Cs$_2$FeF$_6$ [No. 139] was studied in DFT-PBE, where its cell volume (18 atoms) equals 380.7 Å³. Within DFT-r2SCAN, YMg$_2$Pd$_4$Sn [No. 166] is found to have a volume of the conventional unit cell (hexagonal axes) of 426.0 Å³ and a number of atoms in the cell of 24. RbCdF$_3$ [No. 221] was studied in DFT-PBE, where its conventional cell volume equals 91.29 Å³ and its number of formula units Z equals 1. Cd$_2$Hg$_2$SeTe$_3$ [No. 156] was studied in DFT-PBEsol, where its cell volume V equals 264.9 Å³, its number of formula units Z equals 1 and its volume per atom equals 33.12 Å³. NaAg3Ta4O12 [R3c] was studied in DFT-r2SCAN, where its unit cell volume (hexagonal axes) equals 1446 Å³ and its number of atoms in the cell equals 120. K$_4$MgU$_3$O$_{12}$ [No. 229] was studied in DFT-r2SCAN, where its unit cell volume equals 607.2 Å³ and its number of atoms in the cell equals 40. Within rev-vdW-DF2, CdHgH$_2$F$_2$ [No. 65] is found to have a unit-cell volume of 171.0 Å³ and a number of formula units Z of 2. Within DFT-r2SCAN, Cd$_2$Sc$_2$O$_5$ [No. 38] is found to have a unit cell volume (Z = 16) of 1879 Å³. Re$_2$WO$_9$ [No. 164] was studied in MACE-MPA-0 (machine-learned potential), where its unit cell volume equals 166.3 Å³ and its number of atoms in the cell equals 12. Within DFT-PBE, SrZn$_2$N$_2$ [No. 164] is found to have a conventional cell volume of 68.89 Å³, a number of atoms in the cell of 5 and a volume per atom of 13.78 Å³. Within DFT-r2SCAN, Be$_2$Al$_3$BS$_8$ [No. 81] is found to have a conventional cell volume of 247.2 Å³ and a number of atoms in the cell of 14. HgZnBO$_3$ [No. 8] was studied in r2SCAN+rVV10, where its unit-cell volume equals 342.7 Å³, its number of atoms in the cell equals 24 and its volume per atom equals 14.28 Å³.